First-principles data

With r2SCAN+rVV10, we obtain for YLaH$_4$Cl$_2$ [R3m, #160] a conventional cell volume (hexagonal axes, 24 atoms) of 380.2 Å³ and a volume per atom of 15.84 Å³.
Calculations on CdAg$_4$SrO$_4$ [C2, #5] with PBEsol (remark: doubtful: it relaxed to a cell whose proportions differ from the given one's by over 8%) yield a volume of the unit cell (20 atoms) of 317.3 Å³.
Calculations on Ti$_2$SiGe [Pmmm, #47] with PET-MAD-S 1.6 (machine-learned potential) yield a volume of the unit cell of 60.66 Å³, a number of atoms in the cell of 4 and a volume per atom of 15.16 Å³.
Calculations on As$_2$SeS [P1, #1] with rev-vdW-DF2 yield a unit cell volume of 288.4 Å³ and a number of atoms in the cell of 12.